O3-NaCrO2 [R-3m], at 600 K / r2SCAN+U / percentage ratio of third-order to harmonic forces under classical thermal sampling 21 / percentage contribution of four-phonon processes to the scattering of heat-carrying phonons 15 / percent of lattice heat conduction due to interband phonon tunneling 3
rhombohedral Ba2CaB6O12 [No. 148], at 300 K / DFT-r2SCAN / percentage ratio of third-order to harmonic forces under classical thermal sampling 13 / percentage contribution of four-phonon processes to the scattering of heat-carrying phonons 23 / percent of lattice heat conduction due to interband phonon tunneling 15
orthorhombic K2LaCl5 [No. 62], at 300 K / r2SCAN+rVV10 / percentage ratio of third-order to harmonic forces under classical thermal sampling 24 / percentage contribution of four-phonon processes to the scattering of heat-carrying phonons 11 / percent of lattice heat conduction due to interband phonon tunneling 33
monoclinic Y2CrO6 [No. 15], at 300 K / DFT-r2SCAN / percentage ratio of third-order to harmonic forces under classical thermal sampling 14 / percentage contribution of four-phonon processes to the scattering of heat-carrying phonons 24 / percent of lattice heat conduction due to interband phonon tunneling 31
tetragonal Cu4HfS4 [No. 121], at 300 K / DFT-r2SCAN / percentage ratio of third-order to harmonic forces under classical thermal sampling 20 / percentage contribution of four-phonon processes to the scattering of heat-carrying phonons 16 / percent of lattice heat conduction due to interband phonon tunneling 12
CaNb2O6 [C2/m], at 300 K / DFT-r2SCAN / percentage ratio of third-order to harmonic forces under classical thermal sampling 14 / percentage contribution of four-phonon processes to the scattering of heat-carrying phonons 6 / percent of lattice heat conduction due to interband phonon tunneling 5
monoclinic Ba3P14 [No. 14], at 300 K / DFT-r2SCAN / percentage ratio of third-order to harmonic forces under classical thermal sampling 17 / percentage contribution of four-phonon processes to the scattering of heat-carrying phonons 10 / percent of lattice heat conduction due to interband phonon tunneling 18
Ba2IrO5 [Pnma], at 600 K / DFT-r2SCAN / percentage ratio of third-order to harmonic forces under classical thermal sampling 25 / percentage contribution of four-phonon processes to the scattering of heat-carrying phonons 19 / percent of lattice heat conduction due to interband phonon tunneling 42
BiCdS2Cl [Pnma], at 300 K / DFT-r2SCAN / percentage ratio of third-order to harmonic forces under classical thermal sampling 19 / percentage contribution of four-phonon processes to the scattering of heat-carrying phonons 11 / percent of lattice heat conduction due to interband phonon tunneling 20
LiInF4 [Pbcn], at 300 K / DFT-r2SCAN / percentage ratio of third-order to harmonic forces under classical thermal sampling 22 / percentage contribution of four-phonon processes to the scattering of heat-carrying phonons 9 / percent of lattice heat conduction due to interband phonon tunneling 15
monoclinic Ag2CdSiTeS3 [No. 8], at 300 K / DFT-r2SCAN / percentage ratio of third-order to harmonic forces under classical thermal sampling 22 / percentage contribution of four-phonon processes to the scattering of heat-carrying phonons 31 / percent of lattice heat conduction due to interband phonon tunneling 18
27R-SiC [R3m], at 300 K / DFT-r2SCAN / percentage ratio of third-order to harmonic forces under classical thermal sampling 10 / percentage contribution of four-phonon processes to the scattering of heat-carrying phonons 1 / percent of lattice heat conduction due to interband phonon tunneling 0.00
rhombohedral Ni2FeRhO6 [No. 146], at 300 K / r2SCAN+U / percentage ratio of third-order to harmonic forces under classical thermal sampling 16 / percentage contribution of four-phonon processes to the scattering of heat-carrying phonons 3 / percent of lattice heat conduction due to interband phonon tunneling 2
cubic Li4Be3(PO4)3Cl [No. 218], at 300 K / DFT-r2SCAN / percentage ratio of third-order to harmonic forces under classical thermal sampling 14 / percentage contribution of four-phonon processes to the scattering of heat-carrying phonons 6 / percent of lattice heat conduction due to interband phonon tunneling 4
monoclinic Mn2VSe6 [No. 12], at 300 K / r2SCAN+rVV10 / percentage ratio of third-order to harmonic forces under classical thermal sampling 20 / percentage contribution of four-phonon processes to the scattering of heat-carrying phonons 10 / percent of lattice heat conduction due to interband phonon tunneling 3
Sc3GaO6 [R-3], at 300 K / DFT-r2SCAN / percentage ratio of third-order to harmonic forces under classical thermal sampling 14 / percentage contribution of four-phonon processes to the scattering of heat-carrying phonons 3 / percent of lattice heat conduction due to interband phonon tunneling 6
rhombohedral AlGeSe [No. 166], at 300 K / r2SCAN+rVV10 / percentage ratio of third-order to harmonic forces under classical thermal sampling 16 / percentage contribution of four-phonon processes to the scattering of heat-carrying phonons 8 / percent of lattice heat conduction due to interband phonon tunneling 0.00
trigonal BaPt(AsO4)2 [No. 147], at 300 K / DFT-r2SCAN / percentage ratio of third-order to harmonic forces under classical thermal sampling 15 / percentage contribution of four-phonon processes to the scattering of heat-carrying phonons 16 / percent of lattice heat conduction due to interband phonon tunneling 13
tetragonal Li2CaSiO4 (lithium calcium silicate) [No. 121], at 300 K / DFT-r2SCAN / percentage ratio of third-order to harmonic forces under classical thermal sampling 15 / percentage contribution of four-phonon processes to the scattering of heat-carrying phonons 12 / percent of lattice heat conduction due to interband phonon tunneling 5
monoclinic Ba2PrRuO6 [No. 12], at 300 K / DFT-r2SCAN / percentage ratio of third-order to harmonic forces under classical thermal sampling 15 / percentage contribution of four-phonon processes to the scattering of heat-carrying phonons 18 / percent of lattice heat conduction due to interband phonon tunneling 20
rhombohedral MgMnIn4S8 [No. 160], at 600 K / DFT-r2SCAN / percentage ratio of third-order to harmonic forces under classical thermal sampling 27 / percentage contribution of four-phonon processes to the scattering of heat-carrying phonons 14 / percent of lattice heat conduction due to interband phonon tunneling 12
tetragonal BaAl2S4 (barium thioaluminate) [No. 97], at 300 K / r2SCAN+rVV10 / percentage ratio of third-order to harmonic forces under classical thermal sampling 17 / percentage contribution of four-phonon processes to the scattering of heat-carrying phonons 7 / percent of lattice heat conduction due to interband phonon tunneling 2
L12 titanium trialuminide [No. 221], at 600 K / DFT-r2SCAN / percentage ratio of third-order to harmonic forces under classical thermal sampling 19 / percentage contribution of four-phonon processes to the scattering of heat-carrying phonons 24 / percent of lattice heat conduction due to interband phonon tunneling 2
triclinic V2OF5 [No. 1], at 600 K / r2SCAN+U / percentage ratio of third-order to harmonic forces under classical thermal sampling 28 / percentage contribution of four-phonon processes to the scattering of heat-carrying phonons 17 / percent of lattice heat conduction due to interband phonon tunneling 21